Fe2B2O5 (iron pyroborate) (P-1, #2) / BEEF-vdW (remark: in its own antiferromagnetic order) / net moment per formula unit: 0.00 μB
RbMnZnAs2 (Cccm, #66) / r2SCAN / net moment per formula unit: 0.00 μB
Sc2Mn2Ni3Ru (Fmmm, #69) / PBEsol (remark: another spin order may be lower) / magnetic moment: 8.39 μB/formula unit
Ba2TiS4 (Pnma, #62) / r2SCAN+rVV10 / magnetic moment: 0.00 μB per formula unit
CsYBeTe3 (Cmcm, #63) / r2SCAN / total magnetic moment per formula unit: 0.00 μB
EuSrTi2O6 (I-42m, #121) / r2SCAN (remark: another spin order may be lower) / total magnetic moment: 6.94 μB per formula unit
AgScSe2 (I41md, #109) / r2SCAN+rVV10 / magnetic moment per formula unit: 0.00 μB
MgIrAsO6 (P-31c, #163) / r2SCAN / total spin moment per formula unit: 0.00 μB
cubic antiperovskite Ca3BiN / r2SCAN / total spin moment: 0.00 μB per formula unit
Li2CaTiO4 (Pnma, #62) / r2SCAN / magnetic moment per formula unit: 0.00 μB
PbInFeF6 (P3m1) / PBE0 (remark: another spin order may be lower) / net magnetic moment: 5.00 μB per formula unit
RbFeTi3O8 (Amm2) / r2SCAN / total magnetic moment: 0.00 μB per formula unit
Lu7Nb8MoC16 (P-1) / r2SCAN / net magnetic moment: 0.00 μB per formula unit
CoPdMn (P-3m1, #164) / PBEsol (remark: not the ground state; doubtful) / magnetic moment per formula unit: 4.09 μB
Ba8Ga3 (C2/m, #12) / r2SCAN+rVV10 / net magnetic moment per formula unit: 1.05 μB
OsAsS (P21, #4) / r2SCAN / net magnetic moment: 0.00 μB per formula unit